Simulation summary

Q: What does r2SCAN give for Pd2AlSn (space group P21/c)?
A: The unit cell volume (Z = 4) is 277.7 Å³ and the volume per atom is 17.36 Å³.

Task: estimate the r2SCAN result for CsRb2As (space group Fm-3m).
Answer: conventional cell volume 627.9 Å³, number of atoms in the cell 16 and volume per atom 39.25 Å³

Task: estimate the r2SCAN result for Y6InAl5 (space group Immm).
Answer: unit cell volume (Z = 2) 574.3 Å³

Task: estimate the r2SCAN result for WVSi2C4 (space group P3m1).
Answer: cell volume 89.70 Å³ and number of formula units Z 1

Task: estimate the PBE result for CaSrSn2O6 (space group I-42m).
Answer: cell volume 266.5 Å³ and number of formula units Z 2

Q: What does PBEsol give for TaW2VP4 (space group P-6m2)?
A: The unit cell volume is 113.7 Å³, the number of atoms in the cell is 8 and the volume per atom is 14.21 Å³.

Q: What does PBE give for Th3Ni4 (space group Immm)?
A: The volume of the conventional unit cell (14 atoms) is 285.2 Å³ and the volume per atom is 20.37 Å³.

Q: What does r2SCAN give for Ta4AuGaC2 (space group P-6m2)?
A: The volume of the unit cell is 115.8 Å³ and the number of atoms in the cell is 8.

Q: What does r2SCAN+rVV10 give for C19H16N2O2S (space group P-1)?
A: The volume of the unit cell (80 atoms) is 756.8 Å³ and the volume per atom is 9.460 Å³.

Task: estimate the PBE result for MoGeSi (space group I4mm).
Answer: unit-cell volume (Z = 2) 86.83 Å³

Task: estimate the r2SCAN result for Mg2TeSe (space group R3m).
Answer: volume of the conventional unit cell (hexagonal axes) 358.8 Å³, number of formula units Z 3 and volume per atom 29.90 Å³

Task: estimate the PBE result for Hf3TiO8 (space group I-42m).
Answer: conventional cell volume 261.8 Å³ and number of formula units Z 2

Q: What does GFN1-xTB (tight binding) give for zinc blende AlAs (space group F-43m)?
A: The conventional cell volume is 173.7 Å³, the number of atoms in the cell is 8 and the volume per atom is 21.71 Å³.

Task: estimate the CHGNet 0.3.0 (machine-learned potential) result for B2 W0.5Mo0.5.
Answer: volume of the conventional unit cell (2 atoms) 32.08 Å³ and volume per atom 16.04 Å³

Q: What does PBEsol give for double perovskite Sc2MnNiO6?
A: The conventional cell volume (Z = 2) is 192.6 Å³.

Task: estimate the MS-B86bl result for HfB (space group Cmcm).
Answer: unit cell volume 102.8 Å³ and number of atoms in the cell 8

Task: estimate the r2SCAN result for SrLa3Ru (space group Cmmm).
Answer: unit cell volume (20 atoms) 760.4 Å³ and volume per atom 38.02 Å³

Task: estimate the r2SCAN result for CrIrNi (space group P21/m).
Answer: cell volume (Z = 2) 72.05 Å³ and volume per atom 12.01 Å³

Q: What does HSE06 give for TiHf4AlC2 (space group P-6m2)?
A: The volume of the conventional unit cell (Z = 1) is 133.8 Å³.

Q: What does PBE give for CoCu4Si3 (space group P-31m)?
A: The conventional cell volume (Z = 2) is 199.7 Å³ and the volume per atom is 12.48 Å³.

Q: What does PBEsol give for TlPbGaH6 (space group P3m1)?
A: The conventional cell volume is 117.9 Å³, the number of formula units Z is 1 and the volume per atom is 13.10 Å³.

Task: estimate the PET-MAD-S 1.6 (machine-learned potential) result for Si3Ge3N8 (space group R3).
Answer: unit cell volume (hexagonal axes) 435.0 Å³ and number of formula units Z 3

Q: What does optB88-vdW give for BeAl2O4 (space group Pnma)?
A: The cell volume is 232.7 Å³ and the number of atoms in the cell is 28.

Task: estimate the PBEsol result for Cu8PdPt (space group P4/m).
Answer: volume of the unit cell 121.0 Å³, number of atoms in the cell 10 and volume per atom 12.10 Å³

Task: estimate the CHGNet 0.3.0 (machine-learned potential) result for CrFe3O6 (space group R3).
Answer: unit cell volume (hexagonal axes, 30 atoms) 315.9 Å³

Q: What does optB88-vdW give for TiNbTa4C6 (space group C2/m)?
A: The volume of the conventional unit cell is 263.9 Å³ and the number of formula units Z is 2.

Task: estimate the r2SCAN result for ZnInGeN3 (space group Pna21).
Answer: cell volume V (24 atoms) 303.6 Å³

Q: What does r2SCAN give for Pb3MgSnTe5 (space group R3m)?
A: The volume of the unit cell (hexagonal axes) is 979.9 Å³, the number of atoms in the cell is 30 and the volume per atom is 32.66 Å³.

Task: estimate the PBEsol result for Y4FeRuNi2 (space group I4/mmm).
Answer: conventional cell volume (Z = 2) 294.9 Å³

Task: estimate the PET-MAD-S 1.6 (machine-learned potential) result for Ga2CS (space group R3m).
Answer: volume of the unit cell (hexagonal axes, Z = 3) 191.9 Å³

Task: estimate the CHGNet 0.3.0 (machine-learned potential) result for BiSbO4 (space group Cmmm).
Answer: conventional cell volume 176.4 Å³ and number of formula units Z 2

Q: What does HSE06 give for Ga4TeS3Se2 (space group Cm)?
A: The unit cell volume is 549.4 Å³, the number of formula units Z is 2 and the volume per atom is 27.47 Å³.